First-principles data

When Fm-3m NaCl(110) on C2/m Sb2AsS2(20-1) is calculated with r²SCAN+rVV10, the W_sep is 0.400 J/m², the shortest nearest-neighbor distance across the interface is 2.94 Å and the dipole-induced potential shift at the interface is 0.0226 eV.
When tetragonal La2O2Te(102) grown on cubic PbTiO3(100) is calculated with r²SCAN+rVV10, the W_sep is 1.63 J/m², the shortest nearest-neighbor distance across the interface is 1.85 Å and the dipole-induced potential shift at the interface is -1.06 eV.
We ran r²SCAN+rVV10 on Pm-3m TbHg(110) on C2/c YNbO4(010) (remark: this method failed a lab check: work of separation) and found that its W_sep is 1.19 J/m².
We ran r²SCAN+rVV10 on P63mc BeO(11-20) on Fd-3m Ge(100) and found that its W_sep is 0.425 J/m², its shortest nearest-neighbor distance across the interface is 2.25 Å and its dipole-induced potential shift at the interface is -0.505 eV.
When hexagonal Ta5N6(0001) grown on rhombohedral Te4O9(0001) is calculated with r²SCAN+rVV10 (remark: this method failed a lab check: work of separation), the W_sep is 2.96 J/m².
When tetragonal Ti4O5(001) grown on B2 HoMg(111) is calculated with r²SCAN+rVV10, the W_sep is 2.07 J/m², the shortest nearest-neighbor distance across the interface is 2.21 Å and the ΔΦ (film relative to the substrate) is -0.76 eV.
We ran r²SCAN+rVV10 on rhombohedral CdCN2(01-12) grown on tetragonal Ba4As2O(001), coincidence cell 2 and found that its W_sep is 0.874 J/m², its shortest nearest-neighbor distance across the interface is 2.47 Å and its dipole-induced potential shift at the interface is 1.42 eV.
We ran r²SCAN+rVV10 on cubic FeCo(110) grown on hexagonal WC(10-10) and found that its W_sep is 4.86 J/m², its shortest nearest-neighbor distance across the interface is 1.89 Å and its ΔΦ (film relative to the substrate) is -0.39 eV.